DFT results

DFT (r2SCAN) run on Y4BS3 in Cmmm finished: 400–700 nm absorption cross section per volume of a sphere in water in the small-particle limit = 22 μm²/μm³, 700–1350 nm absorption cross section per volume of a sphere in water in the small-particle limit = 11 μm²/μm³
DFT (r2SCAN) run on GaAg2Mg2 in C2/m finished: 400–700 nm absorption cross section per volume of a sphere in water in the small-particle limit = 11 μm²/μm³, 700–1350 nm absorption cross section per volume of a sphere in water in the small-particle limit = 3.4 μm²/μm³
DFT (r2SCAN) run on Sn5Ba4Ge2 in P2/m finished: 400–700 nm absorption cross section per volume of a sphere in water in the small-particle limit = 15 μm²/μm³, 700–1350 nm absorption cross section per volume of a sphere in water in the small-particle limit = 7.9 μm²/μm³
DFT (r2SCAN) run on SrPtZn4 in P-6m2 finished: 400–700 nm absorption cross section per volume of a sphere in water in the small-particle limit = 26 μm²/μm³, 700–1350 nm absorption cross section per volume of a sphere in water in the small-particle limit = 4.1 μm²/μm³
DFT (r2SCAN) run on In2RuY in Cmcm finished: 400–700 nm absorption cross section per volume of a sphere in water in the small-particle limit = 12 μm²/μm³, 700–1350 nm absorption cross section per volume of a sphere in water in the small-particle limit = 6.5 μm²/μm³
DFT (r2SCAN) run on PtIr3La2Sb4 in P-4m2 finished: 400–700 nm absorption cross section per volume of a sphere in water in the small-particle limit = 16 μm²/μm³, 700–1350 nm absorption cross section per volume of a sphere in water in the small-particle limit = 8.4 μm²/μm³
DFT (r2SCAN) run on MoNb2Ti in P4/mmm finished: 400–700 nm absorption cross section per volume of a sphere in water in the small-particle limit = 12 μm²/μm³, 700–1350 nm absorption cross section per volume of a sphere in water in the small-particle limit = 4.4 μm²/μm³
DFT (r2SCAN) run on Pd2HfSc in P4/mmm finished: 400–700 nm absorption cross section per volume of a sphere in water in the small-particle limit = 31 μm²/μm³, 700–1350 nm absorption cross section per volume of a sphere in water in the small-particle limit = 5.8 μm²/μm³
DFT (r2SCAN) run on Pt2FeMg in P4/mmm finished: 400–700 nm absorption cross section per volume of a sphere in water in the small-particle limit = 11 μm²/μm³, 700–1350 nm absorption cross section per volume of a sphere in water in the small-particle limit = 3.1 μm²/μm³
DFT (r2SCAN) run on Ag6ZrSc in C2/m finished: 400–700 nm absorption cross section per volume of a sphere in water in the small-particle limit = 22 μm²/μm³, 700–1350 nm absorption cross section per volume of a sphere in water in the small-particle limit = 6.2 μm²/μm³
DFT (r2SCAN) run on Ta3Sr4O10 in I4/mmm finished: 400–700 nm absorption cross section per volume of a sphere in water in the small-particle limit = 20 μm²/μm³, 700–1350 nm absorption cross section per volume of a sphere in water in the small-particle limit = 41 μm²/μm³
DFT (r2SCAN) run on Ga2Ru3Mn in Cmmm finished: 400–700 nm absorption cross section per volume of a sphere in water in the small-particle limit = 12 μm²/μm³, 700–1350 nm absorption cross section per volume of a sphere in water in the small-particle limit = 5.7 μm²/μm³
r2SCAN+rVV10 run on NiSrSb in P6_3/mmc finished: 400–700 nm absorption cross section per volume of a sphere in water in the small-particle limit = 27 μm²/μm³, 700–1350 nm absorption cross section per volume of a sphere in water in the small-particle limit = 8.8 μm²/μm³
DFT (r2SCAN) run on GaScCa in P4/nmm finished: 400–700 nm absorption cross section per volume of a sphere in water in the small-particle limit = 16 μm²/μm³, 700–1350 nm absorption cross section per volume of a sphere in water in the small-particle limit = 5.5 μm²/μm³
DFT (r2SCAN) run on Ga4Pd3Sr2Si in P-4m2 finished: 400–700 nm absorption cross section per volume of a sphere in water in the small-particle limit = 26 μm²/μm³, 700–1350 nm absorption cross section per volume of a sphere in water in the small-particle limit = 4.7 μm²/μm³
DFT (r2SCAN) run on Ga3Pd5Sr2 in Ibam finished: 400–700 nm absorption cross section per volume of a sphere in water in the small-particle limit = 27 μm²/μm³, 700–1350 nm absorption cross section per volume of a sphere in water in the small-particle limit = 4.6 μm²/μm³
DFT (r2SCAN) run on IrSe2 (iridium(IV) selenide) in Pnma finished: 400–700 nm absorption cross section per volume of a sphere in water in the small-particle limit = 11 μm²/μm³, 700–1350 nm absorption cross section per volume of a sphere in water in the small-particle limit = 3.1 μm²/μm³
r2SCAN+rVV10 run on Sn3Tl2Te4 in C2/m finished: 400–700 nm absorption cross section per volume of a sphere in water in the small-particle limit = 8.6 μm²/μm³, 700–1350 nm absorption cross section per volume of a sphere in water in the small-particle limit = 1.9 μm²/μm³
DFT (r2SCAN) run on SnFeSc2C in P4/mmm finished: 400–700 nm absorption cross section per volume of a sphere in water in the small-particle limit = 14 μm²/μm³, 700–1350 nm absorption cross section per volume of a sphere in water in the small-particle limit = 6.5 μm²/μm³
DFT (r2SCAN) run on ordered Ta0.5Nb1.5Se in C2/m finished: 400–700 nm absorption cross section per volume of a sphere in water in the small-particle limit = 14 μm²/μm³, 700–1350 nm absorption cross section per volume of a sphere in water in the small-particle limit = 4.9 μm²/μm³
DFT (r2SCAN) run on OsZrAs in P-62m finished: 400–700 nm absorption cross section per volume of a sphere in water in the small-particle limit = 10 μm²/μm³, 700–1350 nm absorption cross section per volume of a sphere in water in the small-particle limit = 4.6 μm²/μm³
DFT (r2SCAN) run on ZnPtTiMg in F-43m finished: 400–700 nm absorption cross section per volume of a sphere in water in the small-particle limit = 18 μm²/μm³, 700–1350 nm absorption cross section per volume of a sphere in water in the small-particle limit = 3.5 μm²/μm³
DFT (r2SCAN) run on PdPaSi in P3m1 finished: 400–700 nm absorption cross section per volume of a sphere in water in the small-particle limit = 14 μm²/μm³, 700–1350 nm absorption cross section per volume of a sphere in water in the small-particle limit = 4.3 μm²/μm³
DFT (r2SCAN) run on MnRh4Ga3 in R-3m finished: 400–700 nm absorption cross section per volume of a sphere in water in the small-particle limit = 14 μm²/μm³, 700–1350 nm absorption cross section per volume of a sphere in water in the small-particle limit = 5.9 μm²/μm³
DFT (r2SCAN) run on Ti3Mn3GeSi2 in P-62m finished: 400–700 nm absorption cross section per volume of a sphere in water in the small-particle limit = 14 μm²/μm³, 700–1350 nm absorption cross section per volume of a sphere in water in the small-particle limit = 4.4 μm²/μm³
DFT (r2SCAN) run on Zn3Ag8Ca3 in Immm finished: 400–700 nm absorption cross section per volume of a sphere in water in the small-particle limit = 23 μm²/μm³, 700–1350 nm absorption cross section per volume of a sphere in water in the small-particle limit = 2.5 μm²/μm³
DFT (r2SCAN) run on MgCa5 in P4/mmm finished: 400–700 nm absorption cross section per volume of a sphere in water in the small-particle limit = 71 μm²/μm³, 700–1350 nm absorption cross section per volume of a sphere in water in the small-particle limit = 5.0 μm²/μm³
DFT (r2SCAN) run on Ag2Pd5Sb in I4/mmm finished: 400–700 nm absorption cross section per volume of a sphere in water in the small-particle limit = 18 μm²/μm³, 700–1350 nm absorption cross section per volume of a sphere in water in the small-particle limit = 3.9 μm²/μm³
DFT (r2SCAN) run on IrFe3 in R-3m finished: 400–700 nm absorption cross section per volume of a sphere in water in the small-particle limit = 14 μm²/μm³, 700–1350 nm absorption cross section per volume of a sphere in water in the small-particle limit = 4.4 μm²/μm³
DFT (r2SCAN) run on Ti5TaRu6 in Immm finished: 400–700 nm absorption cross section per volume of a sphere in water in the small-particle limit = 6.3 μm²/μm³, 700–1350 nm absorption cross section per volume of a sphere in water in the small-particle limit = 3.4 μm²/μm³
DFT (r2SCAN) run on ZnCu6Mg6 in P6/mmm finished: 400–700 nm absorption cross section per volume of a sphere in water in the small-particle limit = 11 μm²/μm³, 700–1350 nm absorption cross section per volume of a sphere in water in the small-particle limit = 2.3 μm²/μm³
DFT (r2SCAN) run on Hf6ZnAl in P4/mmm finished: 400–700 nm absorption cross section per volume of a sphere in water in the small-particle limit = 14 μm²/μm³, 700–1350 nm absorption cross section per volume of a sphere in water in the small-particle limit = 3.9 μm²/μm³